DFT (PBE) predicts that TlNdTe2 (space group R-3m) (remark: 4f moments left out) has a total spin moment of 0.00 μB per formula unit. r2SCAN meta-GGA predicts that CrFe4SiB2 (space group I4/mcm) has a magnetic moment of 9.51 μB per formula unit. r2SCAN meta-GGA predicts that Gd3Au4Cd (space group Im-3m) has a total spin moment per formula unit of 7.42 μB. r2SCAN meta-GGA gives Ce2UNpN6 (space group P21/c) a net magnetic moment of 3.0 μB/formula unit. r2SCAN+rVV10 gives GdZnI5 (space group P4/n) a net moment of 0.00 μB/formula unit. r2SCAN+rVV10 gives Sn(SCN)F (space group Pnma) a magnetic moment of 0.00 μB/formula unit. r2SCAN+rVV10 gives AgGaCl6 (space group P2/c) a net moment of 0.00 μB/formula unit. r2SCAN meta-GGA predicts that CrPt7 (space group P-1) (remark: another spin order may be lower) has a net moment of 1.89 μB/formula unit. r2SCAN meta-GGA predicts that CsIrTeO6 (space group Imma) has a net magnetisation of 0.00 μB per formula unit. r2SCAN meta-GGA gives Hf2InB2 (space group P-6m2) a magnetic moment of 0.00 μB/formula unit. HSE06 hybrid DFT predicts that antiperovskite Sr3SbN (space group Pm-3m) has a total spin moment of 0.00 μB/formula unit. r2SCAN meta-GGA gives LuIn3O6 (space group P1) a total spin moment of 0.00 μB/formula unit. r2SCAN meta-GGA predicts that Y5B (space group Cmcm) has a total magnetic moment of 0.00 μB per formula unit. DFT (PBEsol) predicts that Ba2Ti5O9 (space group P4/mmm) (remark: the magnetic order is undecided) has a net moment per formula unit of 0.40 μB. r2SCAN+U gives FrCr(SeO4)2 (space group R-3) a magnetic moment per formula unit of 3.0 μB. r2SCAN+rVV10 predicts that cubic Laves phase CaPt2 has a net moment per formula unit of 0.00 μB. r2SCAN meta-GGA gives Rb2KUF6 (space group P21/c) (remark: the magnetic order is undecided) a net magnetic moment of 3.0 μB per formula unit. r2SCAN meta-GGA gives CrMn3 (space group Cm) a total magnetic moment per formula unit of 4.81 μB. r2SCAN meta-GGA gives CuIr7O17 (space group P-1) a total spin moment of 0.04 μB per formula unit. HSE12s predicts that WCoGe (space group P-62m) (remark: another spin order may be lower) has a net magnetisation of 1.20 μB per formula unit. r2SCAN meta-GGA predicts that V13O16 (space group I-43m) has a total magnetic moment of 0.00 μB/formula unit. r2SCAN meta-GGA gives LiLa2SbO6 (space group C2/m) a net moment per formula unit of 0.00 μB. r2SCAN meta-GGA gives Sc3Ti2Pt3C (space group P63/mcm) (remark: the magnetic order is undecided) a magnetic moment of 0.98 μB per formula unit. HSE06 hybrid DFT gives GdAlTe2 (space group P1) (remark: another spin order may be lower) a magnetic moment per formula unit of 7.0 μB. r2SCAN+rVV10 predicts that TaNb4Fe (space group C2/m) has a net moment per formula unit of 0.43 μB. r2SCAN+rVV10 gives Cs6Li6Sc47In37Te96 (space group P-3m1) a net moment of 0.00 μB/formula unit. r2SCAN meta-GGA gives PbCeN (space group P4/nmm) a magnetic moment per formula unit of 0.00 μB. r2SCAN+rVV10 gives LiSr4B3N6 (space group Im-3m) a net magnetisation of 0.00 μB per formula unit. r2SCAN meta-GGA predicts that NaGaTi2O6 (space group Pmm2) has a magnetic moment of 0.00 μB per formula unit. r2SCAN meta-GGA predicts that CsCuHfTe2Se (space group Cmcm) has a total spin moment of 0.00 μB/formula unit. r2SCAN+rVV10 gives PbSeO3 (space group P21/m) a magnetic moment of 0.00 μB/formula unit. r2SCAN meta-GGA gives Ti2TaC2Sb2 (space group R-3m) a total spin moment per formula unit of 0.00 μB.